Compound  Space group  Case  Functional  Remark  Result
orthorhombic MnInCrO4  Imma  -  r2SCAN+U  -  conduction-band effective mass 0.37 m0
orthorhombic osmium digermanide (OsGe2)  Cmce  -  r2SCAN+rVV10  -  calculated band-gap energy 0.00 eV
triclinic CuMo2O7  P-1  -  r2SCAN+U  -  theoretical density 4.33 g/cm3; energy above the convex hull of competing phases 32 meV per atom
tetragonal TiPdCu  I4mm  -  PBEsol  -  lowest optical phonon frequency at Γ (imaginary shown as negative) 168.5 1/cm
Pt5TlAs  P4/mmm  electrons  r2SCAN with spin–orbit coupling  The undoped crystal's own electrons and holes change the coefficient by 10 μV/K or more up to 10²¹ per cm³ at 300 K, up to 10²¹ at 600 K and up to 10²¹ at 900 K, and the second set's often at heavier doping and lower temperature too. Those values hang on the overlap, and on giving electrons and holes the same relaxation time. r2SCAN can close a real gap. HSE06 gives these bands no gap  S (300 K, doping 1e+18 cm⁻³) -2 μV/K; S (300 K, doping 1e+19 cm⁻³) -2 μV/K; S (300 K, doping 1e+20 cm⁻³) -3 μV/K; S (300 K, doping 1e+21 cm⁻³) -6 μV/K
orthorhombic Ba2AgHfSe5  Cmc2_1  -  r2SCAN+rVV10  -  Ag-4d N(E_F) per eV per Ag atom 0.42; Ba-5d N(E_F) per eV per Ba atom 0.055; Hf-5d N(E_F) per eV per Hf atom 0.085; Se-4p N(E_F) per eV per Se atom 0.51
cubic Ba2CaMoO6  Fm-3m  holes  r2SCAN with spin–orbit coupling  -  maximum power factor per unit relaxation time (PF/τ) at room temperature 34 ×10¹⁰ W/(m K² s); maximum power factor per unit relaxation time (PF/τ) at 600 K 55 ×10¹⁰ W/(m K² s); maximum power factor per unit relaxation time (PF/τ) at 900 K 62 ×10¹⁰ W/(m K² s)
monoclinic tricopper silicide (Cu3Si)  C2/m  -  r2SCAN  -  number of electrons in occupied 3d states per Cu atom 9.7; E_F-referenced center of mass of the occupied Cu 3d partial DOS -3.73 eV; number of electrons in occupied 3p states per Si atom 3.3; E_F-referenced center of mass of the occupied Si 3p partial DOS -5.02 eV